PBE run on CsSbF6 (space group R-3) finished: unit cell volume (hexagonal axes) = 494.9 Å³, number of formula units Z = 3
PBE run on TaW (space group Cmmm) finished: unit cell volume (Z = 2) = 67.70 Å³
PET-OMat-S (machine-learned potential) run on LiCuIn2Te3Se (space group Cm) finished: unit cell volume (Z = 2) = 491.0 Å³
PBEsol run on ordered Mg0.4Cd0.6S (space group Cm) finished: unit cell volume (20 atoms) = 476.0 Å³
SevenNet-l3i5 (machine-learned potential) run on MnSiN2 (space group R-3m) (remark: not the ground state; doubtful: it relaxed to a cell whose proportions differ from the given one's by over 8%) finished: unit cell volume (hexagonal axes) = 133.4 Å³, number of atoms in the cell = 12
EAM (force field) run on hexagonal close-packed W finished: unit cell volume = 28.91 Å³, number of atoms in the cell = 2
PBEsol run on Sc2Fe2CSn2 (space group C2/m) finished: unit cell volume = 225.1 Å³, number of formula units Z = 2
LAK run on Al2Se3 (space group R-3) finished: unit cell volume (hexagonal axes, 30 atoms) = 639.7 Å³, volume per atom = 21.32 Å³
r2SCAN run on YMg3Pt12 (space group P4/mmm) finished: unit cell volume = 250.9 Å³, number of formula units Z = 1
r2SCAN run on Y5PdTe4 (space group Cmcm) finished: unit cell volume = 1119 Å³, number of formula units Z = 4
r2SCAN+U run on Na2Ni(PO4)F (space group P21/c) finished: unit cell volume = 822.2 Å³, number of formula units Z = 8
r2SCAN run on Sc2Rh3Pb2 (space group I4/mmm) finished: unit cell volume = 274.1 Å³, number of atoms in the cell = 14